{"compound": "Ge2Si2C", "space_group": "Imm2", "system": "at 8 GPa", "method": "MACE-MPA-0 (machine-learned potential)", "remark": "doubtful: it relaxed to a cell whose proportions differ from the given one's by over 8%", "atomic volume [A^3/atom]": 15.8}
{"compound": "hexagonal CuTb3SiSe7", "space_group": "#173", "system": "Mg-on-Tb substitution (MgTb), Δμ at the growth limit of lowest defect ΔHf", "method": "r²SCAN with HSE06 band edges", "remark": "further charges may be stable", "energy of formation for net charge 0 with the electron chemical potential at the VBM [eV]": 1.24, "energy of formation for net charge -1 with the electron chemical potential at the VBM [eV]": 1.67}
{"compound": "orthorhombic Ga2NbHf3", "space_group": "#65", "method": "r2SCAN meta-GGA", "mean Hf Bader volume [Å^3]": 16.6, "mean Nb Bader volume [Å^3]": 19.9, "mean Ga Bader volume [Å^3]": 21.3}
{"compound": "Co2Si", "space_group": "Fm-3m", "method": "DFT (PBEsol)", "density of electronic states g(E) within roughly 0.2 eV on either side of the Fermi level [states/eV per atom]": 1.415, "average band velocity magnitude at EF [10⁵ m/s]": 3.009, "near-EF spin polarization [%]": -37.42, "maximum local spin moment [Bohr magnetons]": 0.261}
{"compound": "Ta5AlC2", "space_group": "P-6m2", "method": "DFT (PBEsol)", "density of electronic states g(E) within roughly 0.2 eV on either side of the Fermi level [states/eV per atom]": 0.555}
{"compound": "tetragonal Pt2Li5Si", "space_group": "#115", "method": "r2SCAN meta-GGA", "occupation n_5d per Pt atom": 9.3, "centroid of the occupied Pt 5d PDOS (EF = 0) [eV]": -3.35, "occupation n_3p per Si atom": 3.2, "centroid of the occupied Si 3p PDOS (EF = 0) [eV]": -3.82}
{"compound": "BaSr14La", "space_group": "P4/mmm", "method": "r2SCAN meta-GGA", "saturation magnetization [T]": 0.010, "spin polarization P at the Fermi energy [%]": 19}
{"compound": "CdZn4SeTe4", "space_group": "R3m", "system": "+2.4% biaxial strain in the (10-10) plane", "method": "PET-MAD-S 1.6 (machine-learned potential)", "lowest ω_opt(Γ) (< 0 if imaginary) [1/cm]": 26.89}
{"compound": "interface between RuAl(110) and baddeleyite-structured HfO2(−111)", "method": "r²SCAN+rVV10 with HSE06 band edges", "Schottky barrier Φn [eV]": 2.02}
{"compound": "BaLaCuO2(BO3)", "space_group": "P4bm", "system": "(100) surface, ending in half a plane of O over O", "method": "r2SCAN meta-GGA", "calculated E_gap at the surface [eV]": 0.54}
{"compound": "MoRuB8", "space_group": "Pmma", "method": "r2SCAN meta-GGA", "ρ [g/cm³]": 5.86, "energy above the convex hull of competing phases [meV per atom]": 39, "energy of cohesion [eV atom⁻¹]": 6.33, "density of states at the Fermi energy [per eV per atom]": 0.20}
{"compound": "orthorhombic Ni10ScY", "space_group": "#47", "method": "r2SCAN meta-GGA", "formation energy per atom [eV atom⁻¹]": -0.28}
{"compound": "BaBi2O4", "space_group": "Fd-3m", "method": "MACE-MPA-0 (machine-learned potential)", "bulk modulus K [GPa]": 88}
{"compound": "monoclinic RuSe3O9", "space_group": "#9", "method": "r2SCAN meta-GGA", "average electron effective mass [mₑ]": 7.20}
{"compound": "α′-InAg3", "space_group": "#221", "system": "(111) face", "method": "RPA, on RPBE's structures", "remark": "relaxed again to a volume 8% larger than its try's", "E_ads^RPA(CO) [eV]": 0.01}
{"compound": "rhombohedral TiCr2MnSe6", "space_group": "#146", "system": "Zn-on-Cr substitution (ZnCr) (site 1 of 2), sublattice concentration 1/6", "method": "r2SCAN meta-GGA", "a-axis length [Å]": 6.415, "length of lattice vector c [Å]": 17.50, "average distance from the dopant site to its 6 nearest neighbors [Å]": 2.685, "ΔV/V (per-atom volumes) [%]": 0.584}